Computed values

Task: estimate the r2SCAN+U result for monoclinic RhVO4 (space group C2/m).
Answer: cell volume V (48 atoms) 584.2 Å³

Task: estimate the HISS result for rhombohedral Ga2Al3PN4 (space group R3m).
Answer: cell volume V (hexagonal axes, 30 atoms) 367.1 Å³

Q: What does SevenNet-0 (machine-learned potential) give for orthorhombic KLaZr2O6 (space group Pmm2)?
A: The volume of the unit cell (Z = 1) is 147.9 Å³.

Task: estimate the PET-OMAD-S (machine-learned potential) result for hexagonal Ba3ZrRu2O9 (space group P6_3/mmc).
Answer: volume of the conventional unit cell 408.9 Å³ and number of formula units Z 2

Q: What does GGA-PBE give for cubic Tb3Ni3As4 (space group I-43d)?
A: The cell volume V is 742.8 Å³ and the number of formula units Z is 4.

Task: estimate the HSE result for beta-Na2ThF6.
Answer: cell volume (Z = 1) 120.4 Å³

Task: estimate the r2SCAN+rVV10 result for monoclinic PbSn(OH)4 (space group C2).
Answer: unit cell volume (20 atoms) 244.0 Å³

Task: estimate the PET-OMat-S (machine-learned potential) result for InAlAsP (space group Pmm2).
Answer: unit cell volume 99.28 Å³, number of atoms in the cell 4 and volume per atom 24.82 Å³